Task: estimate the r2SCAN meta-GGA result for YScAl2O6 (Pmc21, No. 26).
Answer: compression modulus 220 GPa

Q: What does r²SCANh give for Mg3CdZn4Si6As12S2 (P1, No. 1)?
A: The mean atomic volume is 22.3 A^3/atom.

Q: What does r2SCAN meta-GGA give for HfAuGe2 (P4/nmm, No. 129)?
A: The Au–Au nearest-neighbor distance is 2.76 Å, the Ge–Ge nearest-neighbor distance is 2.76 Å, the Au–Ge nearest-neighbor distance is 2.77 Å and the Hf–Ge nearest-neighbor distance is 2.82 Å.

Q: What does PET-MAD-S 1.6 (machine-learned potential) give for Zr2RuIn (P4/mmm, No. 123)?
A: The lowest zone-centre optic mode frequency (negative when imaginary) is 73.21 cm⁻¹.

Task: estimate the r2SCAN meta-GGA result for Ni6AsTe2 (I4mm, No. 107).
Answer: real relative permittivity (n² − k²) at 633 nm -4.1 and imaginary permittivity ε″ at 633 nm 13

Task: estimate the r2SCAN meta-GGA result for Na2VOF5 (P1, No. 1).
Answer: electron DOS mass m_de 48 m₀, conduction band effective density of states N_c at 300 K 8.3e+21 cm⁻³, energy distance from the lowest conduction band to the next 0.89 eV, hole effective mass m_h* 27 m₀, valence band DOS mass 21 m₀ and hole effective density of states (Nv) at 300 K 2.5e+21 cm⁻³

Q: What does HSE06 hybrid DFT give for MoW2Se3Te3 (P3m1, No. 156)?
A: The density of states N(E) averaged over approximately E_F ± 0.2 eV is 0.218 states/eV per atom.

Task: estimate the DD-RSH-CAM result for the oxygen vacancy in C6H5K2NaO7 (P-1, No. 2) (Wyckoff 2i, at 0.41 0.09 0.2 in direct coordinates) (remark: further charges may be stable).
Answer: (2+/+) double donor level above the valence band 1.76 eV, (2+/+) double donor level below the conduction band 7.55 eV, (+/0) donor level above the valence band 2.50 eV and donor ionization energy (+/0) 6.81 eV